DFT results

| Formula | Space group | Theory | Magnetic moment [Bohr magnetons per atom] |
|---|---|---|---|
| AsF6Sb | Fdd2, no. 43 | DFT (r2SCAN) | 0.00 |